DFT results

With r²SCAN+D3(BJ)-ATM, we obtain for Fr2Li3IBr4 (space group Cm) a unit cell volume of 662.5 Å³ and a number of formula units Z of 2.